Computed values

Crystal  Symmetry  measured  Method  Remark  Result
HoScO3  Pnma  -  r2SCAN  4f levels left out  E_above_hull 21 meV per atom; calculated density 7.08 g cm⁻³
Rb2KTiBr6  Pmmn  -  r2SCAN+U+rVV10  -  E_above_hull 38 meV per atom; calculated density 3.38 g cm⁻³
MgHfF6  R-3  -  r2SCAN  -  E_above_hull 0.0 meV per atom; E_coh 5.66 eV per atom; calculated density 4.37 g cm⁻³; energy of formation including the spin-orbit interaction -3.994 eV per atom
C26H10F2N4Se2  P-1  -  r2SCAN+rVV10  -  E_above_hull 394 meV per atom; E_coh 5.58 eV per atom; calculated density 1.95 g cm⁻³
Na3AmV2O8  P21/c  -  r2SCAN  -  E_above_hull 9 meV per atom; E_coh 5.31 eV per atom; calculated density 4.59 g cm⁻³; energy of formation including the spin-orbit interaction -2.640 eV per atom
PbO2  C2/m  PbO2 (P42/mnm): cohesive energy = 3.34 eV per atom (heats of formation), density = 9640 kg/m³ (298 K); PbO2 (tetragonal, P42/mnm): formation enthalpy = -277 kJ/mol  r2SCAN  -  E_above_hull 45 meV per atom; E_coh 3.75 eV per atom; calculated density 9.01 g cm⁻³; energy of formation including the spin-orbit interaction -0.834 eV per atom
TaIrSn  F-43m  -  r2SCAN  -  E_above_hull 0.0 meV per atom; E_coh 6.73 eV per atom; calculated density 13.75 g cm⁻³; energy of formation including the spin-orbit interaction -0.625 eV per atom
BaSiTe3  P-1  -  r2SCAN+rVV10  -  E_above_hull 65 meV per atom; E_coh 3.79 eV per atom; calculated density 5.11 g cm⁻³; energy of formation including the spin-orbit interaction -0.870 eV per atom
Cr3B7O13Br  F-43c  -  r2SCAN+U  -  E_above_hull 0.0 meV per atom; calculated density 3.86 g cm⁻³
TlCaSCl  R3m  -  r2SCAN+rVV10  -  E_above_hull 20 meV per atom; E_coh 4.07 eV per atom; calculated density 4.72 g cm⁻³; energy of formation including the spin-orbit interaction -1.796 eV per atom
PbEr2Se4  Pnma  density = 7.487 g/cm³ (orthorhombic, calculated from X-ray cell)  r2SCAN+rVV10  4f levels left out  E_above_hull 8 meV per atom; calculated density 7.59 g cm⁻³; energy of formation including the spin-orbit interaction -1.709 eV per atom
CaBePF  P4/nmm  -  r2SCAN  -  E_above_hull 0.0 meV per atom; E_coh 4.67 eV per atom; calculated density 2.82 g cm⁻³